Simulation summary

Formula & Space group & Functional & Remark & Result \\
\hline
TaNb2V3N6 & Amm2 & r2SCAN & - & unit cell volume (24 atoms) 231.5 Å³; volume per atom 9.646 Å³ \\
Y4PtGa12 & Im-3m & r2SCAN & - & unit cell volume 630.0 Å³; number of atoms in the cell 34 \\
InGa6P7 & R3m & GFN1-xTB (tight binding) & - & unit cell volume (hexagonal axes, 42 atoms) 958.5 Å³ \\
Ta5Hf3 & P4/mmm & r2SCAN & - & unit cell volume (Z = 1) 156.8 Å³ \\
MgCN2 & C2/m & PET-MAD-S 1.6 (machine-learned potential) & - & unit cell volume 87.09 Å³; number of atoms in the cell 8; volume per atom 10.89 Å³ \\
Cs2InCrI6 & Fm-3m & PBEsol & not the ground state & unit cell volume 1626 Å³; number of formula units Z 4 \\
BaZnTl & P63/mmc & r2SCAN & - & unit cell volume 375.2 Å³; number of atoms in the cell 12 \\
BaMgAg2Au3 & C2 & MACE-MPA-0 (machine-learned potential) & - & unit cell volume 308.2 Å³; number of formula units Z 2 \\
BaCa8As6 & R-3 & PBEsol & - & unit cell volume (hexagonal axes) 1306 Å³; number of formula units Z 3 \\
double perovskite Ca2CrSbO6 & - & r2SCAN & - & unit cell volume 229.1 Å³; number of atoms in the cell 20; volume per atom 11.46 Å³ \\
C40 NbSi2 & P6222 & LDA & - & unit cell volume (9 atoms) 128.0 Å³ \\
Ti6AlInN2 & Fm-3m & vdW-DF-cx & - & unit cell volume 563.4 Å³; number of atoms in the cell 40; volume per atom 14.08 Å³ \\
InGaNAs & R3m & PET-OMat-S (machine-learned potential) & - & unit cell volume (hexagonal axes) 236.0 Å³; number of formula units Z 3; volume per atom 19.66 Å³ \\
MgGaIO6 & P312 & r²SCAN+rVV10 & - & unit cell volume 97.47 Å³; number of formula units Z 1 \\
Sc4Ru7Ge6 & Im-3m & r2SCAN & - & unit cell volume 533.1 Å³; number of atoms in the cell 34 \\
L21 ScPt2Sn & - & r2SCAN & - & unit cell volume 283.5 Å³; number of formula units Z 4; volume per atom 17.72 Å³ \\
HfPtS3Se & Cm & rev-vdW-DF2 & - & unit cell volume (Z = 2) 255.1 Å³ \\
strontium magnesium molybdate & Fm-3m & PBEsol & - & unit cell volume 488.5 Å³; number of atoms in the cell 40 \\
LiNi2P2 & I4/mmm & PBE & - & unit cell volume 130.9 Å³; number of atoms in the cell 10 \\
CdBi3 & Pm-3m & r²SCAN+rVV10 & - & unit cell volume 117.0 Å³; number of atoms in the cell 4 \\
BaRhSi & P2_13 & PBEsol & - & unit cell volume 283.6 Å³; number of atoms in the cell 12 \\
MgCd4Te5 & Imm2 & MACE-MPA-0 (machine-learned potential) & - & unit cell volume (20 atoms) 727.8 Å³ \\
rock-salt YS & Fm-3m & LDA & - & unit cell volume (8 atoms) 158.8 Å³ \\
NbRh2Cu & P4/mmm & LDA & - & unit cell volume 54.24 Å³; number of atoms in the cell 4 \\
Ta3In2S6 & R32 & HSE06 & doubtful: it relaxed to a cell whose proportions differ from the given one's by over 8% & unit cell volume (hexagonal axes) 752.0 Å³; number of formula units Z 3; volume per atom 22.79 Å³ \\
Cs4Si2As3P & Cm & PBEsol & - & unit cell volume 683.5 Å³; number of atoms in the cell 20; volume per atom 34.18 Å³ \\
Nb3Hg & Pm-3n & SevenNet-0 (machine-learned potential) & - & unit cell volume (Z = 2) 149.8 Å³ \\
rock-salt HfC & Fm-3m & rev-vdW-DF2 & - & unit cell volume (Z = 4) 99.52 Å³ \\
hexagonal WC & P-6m2 & r²SCAN+D4 & - & unit cell volume 20.72 Å³; number of atoms in the cell 2; volume per atom 10.36 Å³ \\
MgHgTe2 & P3m1 & PBEsol & - & unit cell volume 135.8 Å³; number of formula units Z 1; volume per atom 33.96 Å³ \\
MgCdCr4Se8 & F-43m & PBEsol & - & unit cell volume 1207 Å³; number of atoms in the cell 56 \\
SmCuS2 & P2_1/c & PBE & - & unit cell volume (16 atoms) 313.0 Å³ \\